First-principles data

We ran DFT (LDA) on orthorhombic GeS (space group Pnma, orthorhombic) and found that its cell volume is 152.2 Å³ and its number of atoms in the cell is 8.

We ran r2SCAN+rVV10 on C15H13Br4NO4 (space group P-1) and found that its unit cell volume is 865.8 Å³ and its number of atoms in the cell is 74.

We ran DFT-HSE06 on BaLaNO (space group R3m, rhombohedral) and found that its conventional cell volume (hexagonal axes, Z = 3) is 237.4 Å³ and its volume per atom is 19.78 Å³.

We ran DFT-PBEsol on Sr$_{2}$GeO$_{4}$ (space group P2$_{1}$/c, monoclinic) and found that its unit cell volume (Z = 4) is 410.3 Å³.

We ran DFT-PBEsol on Ru$_{2}$Ni$_{3}$Cu$_{2}$ (space group R-3m, rhombohedral) and found that its cell volume V (hexagonal axes) is 247.5 Å³ and its number of formula units Z is 3.

We ran PET-OMat-S (machine-learned potential) on RbCoC4O4 (space group I-4) and found that its unit cell volume is 386.5 Å³ and its number of formula units Z is 2.

When MgHg3S2Se2 (space group R3m) is calculated with MACE-MPA-0 (machine-learned potential), the unit cell volume (hexagonal axes) is 537.8 Å³ and the number of formula units Z is 3.

When NiTa3Nb2Ru6 (space group P4mm) is calculated with SevenNet-l3i5 (machine-learned potential), the unit cell volume (12 atoms) is 187.1 Å³.

We ran r2SCAN+rVV10 on In2SnTeBr2 (space group Cmmm) and found that its unit-cell volume (12 atoms) is 378.7 Å³.

We ran r2SCAN+SOC on CaYAuGe (space group F-43m, cubic) and found that its unit-cell volume (Z = 4) is 369.1 Å³.

We ran PET-OMat-S (machine-learned potential) on Mn$_{5}$ZnGa$_{4}$ (space group P4/mmm, tetragonal) and found that its conventional cell volume (10 atoms) is 135.3 Å³ and its volume per atom is 13.53 Å³.

We ran DFT-PBEsol on Ni$_{6}$MnFe$_{5}$ (space group Cm, monoclinic) and found that its unit cell volume is 261.0 Å³ and its number of atoms in the cell is 24.

We ran AM05 on SrZnO$_{2}$ (space group P3$_{1}$21, trigonal) and found that its volume of the conventional unit cell is 182.5 Å³, its number of atoms in the cell is 12 and its volume per atom is 15.21 Å³.

When ScKSe$_{2}$ (space group R3m, rhombohedral) is calculated with optB88-vdW, the conventional cell volume (hexagonal axes, Z = 3) is 344.0 Å³ and the volume per atom is 28.67 Å³.

We ran HSE12s on VCrB$_{4}$ (space group Pmma, orthorhombic) (remark: doubtful) and found that its cell volume V (12 atoms) is 93.59 Å³.

When MgAg$_{5}$Au$_{6}$ (space group Cmmm, orthorhombic) is calculated with DFT-r2SCAN, the unit-cell volume is 415.9 Å³, the number of formula units Z is 2 and the volume per atom is 17.33 Å³.

When YSc2AlN4 (space group R-3m) is calculated with DFT-PBEsol, the cell volume V (hexagonal axes, Z = 3) is 269.0 Å³ and the volume per atom is 11.21 Å³.

We ran DFT-r2SCAN on Sc$_{3}$PS$_{2}$ (space group Immm, orthorhombic) and found that its unit cell volume is 217.1 Å³, its number of formula units Z is 2 and its volume per atom is 18.09 Å³.

When tetragonal NaNbO3 (space group P4/mbm) is calculated with DFT-PBEsol, the cell volume (10 atoms) is 118.8 Å³ and the volume per atom is 11.88 Å³.

When BiSF (space group P6$_{3}$mc, hexagonal) is calculated with HSE06+D3(BJ), the cell volume (Z = 2) is 124.4 Å³.

We ran DFT-r2SCAN on CaFe$_{4}$Si$_{6}$ (space group I-42m, tetragonal) and found that its conventional cell volume (Z = 2) is 306.7 Å³.

We ran DFT-r2SCAN on AgAlSSe (space group Cc, monoclinic) and found that its unit-cell volume is 364.5 Å³ and its number of formula units Z is 4.

We ran DFT-HSE06 on RhC$_{6}$N$_{6}$H$_{3}$ (space group P-31m, trigonal) and found that its volume of the unit cell (Z = 1) is 221.0 Å³ and its volume per atom is 13.81 Å³.

When In$_{5}$GaN$_{6}$ (space group R3, rhombohedral) is calculated with DFT-r2SCAN, the unit cell volume (hexagonal axes) is 534.8 Å³, the number of atoms in the cell is 36 and the volume per atom is 14.86 Å³.

We ran DFT-r2SCAN on KNa$_{4}$Au (space group P4/mmm, tetragonal) and found that its cell volume V (6 atoms) is 207.3 Å³.

When CdSiSb$_{2}$ (space group P3m1, trigonal) is calculated with PET-MAD-S 1.6 (machine-learned potential), the unit cell volume (4 atoms) is 124.4 Å³.

When CaMnFeBi$_{2}$ (space group I-4m2, tetragonal) is calculated with PET-OMat-S (machine-learned potential), the conventional cell volume is 236.3 Å³, the number of formula units Z is 2 and the volume per atom is 23.63 Å³.

We ran DFT-r2SCAN on ScAu$_{2}$ (space group I4/mmm, tetragonal) and found that its volume of the conventional unit cell is 109.9 Å³, its number of atoms in the cell is 6 and its volume per atom is 18.31 Å³.

When TiTaSi$_{4}$ (space group F222, orthorhombic) is calculated with PET-OMAD-S (machine-learned potential), the unit-cell volume is 338.1 Å³ and the number of atoms in the cell is 24.

We ran rigid-ion Morse (force field) on BaFe$_{2}$TiO$_{6}$ (space group P4/mmm, tetragonal) and found that its volume of the conventional unit cell is 117.8 Å³ and its number of atoms in the cell is 10.

When LiAgIn$_{2}$S$_{4}$ (space group I-4, tetragonal) is calculated with r2SCAN+D3(BJ), the volume of the unit cell (Z = 2) is 372.6 Å³.

When Cu2SnS2Se (space group Cmc21) is calculated with BEEF-vdW, the volume of the unit cell is 535.7 Å³ and the number of atoms in the cell is 24.